Simulation summary

| Crystal | Symmetry | Theory | Remark | Result |
|---|---|---|---|---|
| Ag₂Al₅Cu₂Ni | Cm | DFT (PBEsol) | - | cell volume V 295.1 Å³; number of atoms in the cell 20; volume per atom 14.76 Å³ |
| CoRu | R3̄m | PET-OMat-S (machine-learned potential) | not the ground state | cell volume V (hexagonal axes, Z = 3) 74.51 Å³ |
| AgPd₂Sn₄ | R3̄m | r2SCAN meta-GGA | - | cell volume V (hexagonal axes, 21 atoms) 463.3 Å³ |
| L11 PtAg | R-3m | r2SCAN meta-GGA | - | cell volume V (hexagonal axes) 96.42 Å³; number of formula units Z 3; volume per atom 16.07 Å³ |
| rhombohedral perovskite AlBiO₃ | - | r2SCAN+D4 | - | cell volume V (hexagonal axes) 330.3 Å³; number of formula units Z 6 |
| MoOsTa₂ | Fm3̄m | DFT (PBEsol) | - | cell volume V (Z = 4) 255.3 Å³ |
| Br₅Pb₂Tl | I4/mcm | r2SCAN+rVV10 | - | cell volume V 981.8 Å³; number of formula units Z 4 |
| NaO₂Rh | Fd3̄m | r2SCAN meta-GGA | - | cell volume V 684.8 Å³; number of atoms in the cell 64 |